Calculated properties

We ran DFT (r2SCAN) on tetragonal BiPO4 in I-42m, No. 121 and found that its conventional cell volume is 154.0 Å³ and its number of formula units Z is 2.
We ran hybrid DFT (HSE06) on monoclinic TaLaBa2O6 in P21/c, No. 14 and found that its conventional cell volume (20 atoms) is 321.8 Å³.